{"compound": "Ir₄LaGe₂", "space_group": "P4₂/mnm", "method": "r²SCAN", "resistivity × MFP, worst axis [×10⁻¹⁶ Ω m²]": 30.7}
{"compound": "La2PtCuGe2", "space_group": "P-6m2", "method": "r²SCAN", "resistivity × MFP, worst axis [×10⁻¹⁶ Ω m²]": 167}
{"compound": "α-ThSi2-type lanthanum disilicide", "space_group": "I4₁/amd", "method": "r²SCAN", "resistivity × MFP, worst axis [×10⁻¹⁶ Ω m²]": 17.1}
{"compound": "PtZrLi", "space_group": "Cmcm", "method": "r²SCAN", "resistivity × MFP, worst axis [×10⁻¹⁶ Ω m²]": 23.7}
{"compound": "Y₅TeSe₅", "space_group": "C2/m", "method": "r2SCAN+rVV10", "resistivity × MFP, worst axis [×10⁻¹⁶ Ω m²]": 31.2}
{"compound": "AlZn₅Ag₆", "space_group": "Cmmm", "method": "r²SCAN", "resistivity × MFP, worst axis [×10⁻¹⁶ Ω m²]": 10.6}
{"compound": "Ru₉W₂V", "space_group": "P4/mmm", "method": "r²SCAN", "resistivity × MFP, worst axis [×10⁻¹⁶ Ω m²]": 7.15}
{"compound": "ZnCu₅", "space_group": "Cmmm", "method": "r²SCAN", "resistivity × MFP, worst axis [×10⁻¹⁶ Ω m²]": 7.54}
{"compound": "SnGa₈In₆", "space_group": "R-3", "method": "r²SCAN", "resistivity × MFP, worst axis [×10⁻¹⁶ Ω m²]": 12.1}
{"compound": "palladium diselenide (PdSe₂)", "space_group": "Pnnm", "method": "r²SCAN", "resistivity × MFP, worst axis [×10⁻¹⁶ Ω m²]": 17.0}
{"compound": "GaRhNiLa", "space_group": "R3m", "method": "r²SCAN", "resistivity × MFP, worst axis [×10⁻¹⁶ Ω m²]": 23.7}
{"compound": "Zr3As", "space_group": "P42/n", "method": "r²SCAN", "resistivity × MFP, worst axis [×10⁻¹⁶ Ω m²]": 44.8}
{"compound": "Ni₄TmAs₂", "space_group": "P4₂/mnm", "method": "r²SCAN", "resistivity × MFP, worst axis [×10⁻¹⁶ Ω m²]": 24.2}
{"compound": "Pd₃CaSb", "space_group": "Imma", "method": "r²SCAN", "resistivity × MFP, worst axis [×10⁻¹⁶ Ω m²]": 38.1}
{"compound": "NbGaS₂", "space_group": "P-6m2", "method": "r²SCAN", "resistivity × MFP, worst axis [×10⁻¹⁶ Ω m²]": 32.1}
{"compound": "AuYSb", "space_group": "P3m1", "method": "r2SCAN+rVV10", "resistivity × MFP, worst axis [×10⁻¹⁶ Ω m²]": 21.0}